Calculated properties

[DFT (r2SCAN)] WRu2Ga (Fm-3m): unit-cell volume (Z = 4) = 227.1 Å³, volume per atom = 14.19 Å³
[DFT (r2SCAN)] Ge2SiN4 (R-3, No. 148): unit-cell volume (hexagonal axes, Z = 18) = 1467 Å³
[DFT (r2SCAN)] Sc4ZrCu5 (P4/mmm, No. 123): unit-cell volume (Z = 1) = 170.2 Å³
[DFT (PBEsol)] erbium niobate (I-4m2, No. 119): unit-cell volume = 172.6 Å³, number of atoms in the cell = 12, volume per atom = 14.39 Å³
[HSE12+SOC] LaScGa4 (P6/mmm, No. 191): unit-cell volume (6 atoms) = 121.6 Å³, volume per atom = 20.27 Å³
[DFT (PBEsol)] Ti2W2CN (I-4m2): unit-cell volume (Z = 2) = 147.1 Å³
[HISS] Cd5MgS4Se2 (P-3m1): unit-cell volume (Z = 1) = 246.2 Å³
[hybrid DFT (HSE06)] BaBe2MgB2O6F2 (P-3, No. 147): unit-cell volume = 141.3 Å³, number of formula units Z = 1